Calculated properties

We ran hybrid DFT (HSE06) on ordered Hg0.2Zn0.8Te(010) (space group Imm2) (10.9 Å thick) and found that its E_surf is 0.27 J/m^2.

When Ge3Se2Te(010) (space group P21/m) (4.0 Å thick) is calculated with DFT-LDA (remark: doubtful: it includes the strain energy of another functional's geometry), the E_surf is 0.30 J/m^2.